formula & symmetry & method & electronic mean free path ℓ at T = 300 K calculated with r²SCAN [nm] \\
\hline
Sc₄Rh₇Ge₆ & Im3̄m & phonons alone in r2SCAN, at 300 K & 5.5 \\
Ti₄GeB₂N₂ & P6̄m2 & phonons alone in r2SCAN, at 300 K & 5.3 \\
AlB2-type VB₂ & - & phonons alone in r2SCAN, at 300 K & 9.6 \\
Lu2Cu3Zn8Al6 & R-3m & phonons alone in r2SCAN, at 300 K & 17.3 \\
PtBe₄Al & P6̄m2 & phonons alone in r2SCAN, at 300 K & 11.5 \\
Ba₂CuZn & P6₃/mmc & phonons alone in r2SCAN, at 300 K & 4.8 \\
ScPt₂In₂ & P3̄m1 & phonons alone in r2SCAN, at 300 K & 20.1 \\